DFT results

Task: estimate the r2SCAN result for Fe2CeGe2 (I4/mmm).
Answer: states at the Fermi level 0.39 per eV per atom

Task: estimate the r2SCAN+rVV10 result for Tl$_2$AgPdCl$_6$ (thallium silver palladium chloride) (No. 87).
Answer: states at the Fermi level 0.17 per eV per atom

Q: What does r2SCAN give for the (310) surface of YAl (Pm-3m)?
A: The surface energy is 1.3 J/m2.

Task: estimate the r2SCAN result for In2Si2O7 (C2/m) (-1.6% uniaxial strain along [010]).
Answer: longest distance from In to its first shell of neighbours 2.254 Å and mean transverse strain 0.503 %

Q: What does r2SCAN+rVV10 shifted to the HSE06 gap give for C12H20Cl2ORuS (P-1)?
A: The refractive index at long wavelengths is 1.79, the electronic permittivity is 3.19, the refractive index at 589 nm is 1.82, the birefringence at long wavelengths is 0.078, the birefringence at 589 nm is 0.098 and the Abbe number is 28.

Task: estimate the r2SCAN result for CuAlN (copper aluminum nitride) (No. 122).
Answer: formation energy -0.2 eV/atom

Task: estimate the r2SCAN+rVV10 result for C$_4$H$_5$ON$_2$I (No. 2).
Answer: bulk over shear modulus 2.18, longitudinal sound speed 2.85 km/s, transverse sound speed 1.52 km/s, mean sound speed 1.70 km/s, Debye temperature 224 K and minimum lattice thermal conductivity 0.64 W/(m K)

Q: What does r2SCAN with HSE06 band edges give for a largely disordered AuTl/zirconia gate stack, interfacial oxygen 4.5 nm⁻² (remark: a learned potential made the glass; doubtful)?
A: The hole barrier is 2.692 eV.

Task: estimate the r2SCAN result for Ni9PdAl2 (P4/mmm).
Answer: field gradient Vzz (Pd) -1.46 ×10²¹ V/m², field gradient's asymmetry (Pd) 0.00, quadrupole coupling size (Pd) 23.2 MHz, highest NQR line (Pd) 6.97 MHz, field gradient Vzz (Al) -0.14 ×10²¹ V/m² and field gradient's asymmetry (Al) 0.00

Q: What does PET-OMat-S+D3(BJ) (machine-learned potential) give for Mg$_2$ZnAl$_3$Sb$_3$Te$_3$ (No. 8)?
A: The formation energy is -0.3 eV/atom.

Task: estimate the HSE06 result for Na(ClO$_2$)F$_2$ (No. 63).
Answer: calculated least direct gap 4.98 eV and calculated band gap with spin-orbit coupling 4.98 eV

Q: What does r2SCAN give for ScZr2Ru (Immm)?
A: The field gradient Vzz (Sc) is -2.42 ×10²¹ V/m², the field gradient's asymmetry (Sc) is 0.87, the quadrupole coupling size (Sc) is 12.9 MHz, the highest NQR line (Sc) is 2.53 MHz, the field gradient Vzz (Zr) is 7.41 ×10²¹ V/m² and the field gradient's asymmetry (Zr) is 0.28.

Q: What does LDA give for Zr$_3$SeTe$_5$ (No. 156) (remark: doubtful: it includes the strain energy of another functional's geometry)?
A: The formation energy is -0.9 eV/atom.

Task: estimate the r2SCAN result for intermetallic Mg$_2$Ir$_3$Al$_9$ (No. 63).
Answer: mean Bader basin volume (Mg) 6.3 Å³, mean Bader basin volume (Ir) 41.7 Å³ and mean Bader basin volume (Al) 9.7 Å³

Task: estimate the r2SCAN result for β-BiNbO$_4$.
Answer: hole mass (at 17° from c) 0.88 m_e, hole mass (at 17° from a) 1.6 m_e and hole mass (at 3° from the normal to the ac plane) 23 m_e

Task: estimate the r2SCAN result for AuSb$_2$Se (No. 12).
Answer: interband ε2 (3 eV) 7.1 and interband ε2 (5 eV) 3.2

Q: What does r2SCAN+rVV10 give for C$_8$H$_6$BrN$_3$O (No. 2)?
A: The volume is 11 Å³/atom.

Q: What does r2SCAN+rVV10 give for Se (No. 12)?
A: The elastic constant (C46) is -17.1 GPa.

As measured, AlPO4 (phase not stated) has an optical gap of 8.1 eV.
Q: What does HSE06 give for alpha-AlPO$_4$?
A: The calculated band gap is 7.7 eV.

Q: What does r2SCAN+rVV10 give for C$_{22}$H$_{28}$MgN$_2$O$_{10}$ (No. 2)?
A: The electrons per atom (filled shells, N 2p) is 3.6, the band centre from the valence band top (filled shells, N 2p) is -3.83 eV, the electrons per atom (filled shells, H 1s) is 0.6, the band centre from the valence band top (filled shells, H 1s) is -5.87 eV, the electrons per atom (filled shells, C 2p) is 2.7 and the band centre from the valence band top (filled shells, C 2p) is -4.68 eV.

Q: What does r2SCAN + spin-orbit coupling give for CB electrons in Y$_3$GaS$_6$ (yttrium gallium sulfide) (No. 36)?
A: The highest power factor over relaxation time (300 K) is 15 ×10¹⁰ W/(m K² s), the highest power factor over relaxation time (600 K) is 31 ×10¹⁰ W/(m K² s) and the highest power factor over relaxation time (900 K) is 39 ×10¹⁰ W/(m K² s).

Task: estimate the r2SCAN result for Zr13Ti2 (P-1) (remark: metallic, and in good metals electrons carry most of the heat).
Answer: bulk over shear modulus 1.95, longitudinal sound speed 5.12 km/s, transverse sound speed 2.83 km/s, mean sound speed 3.15 km/s, Debye temperature 333 K and minimum lattice thermal conductivity 0.75 W/(m K)

Q: What does r2SCAN + spin-orbit coupling give for Ti$_2$FeNiSb$_2$ (titanium iron nickel antimonide) (No. 160) (remark: The undoped crystal's own electrons and holes change the coefficient by 10 μV/K or more up to 10¹⁹ per cm³ at 900 K, and the second set's often at heavier doping and lower temperature too. Those values hang on the gap, and on giving electrons and holes the same relaxation time. HSE06 gives these bands a gap of 1.50 eV)?
A: The undoped conductivity over relaxation time (600 K) is 0.00056 ×10¹⁸ per Ω m s and the undoped conductivity over relaxation time (900 K) is 0.031 ×10¹⁸ per Ω m s.

Q: What does r2SCAN+U give for PbMn$_2$SnO$_8$ (lead manganese tin oxide) (No. 65) (remark: without LO-TO splitting)?
A: The highest zone-center phonon frequency is 751 cm-1.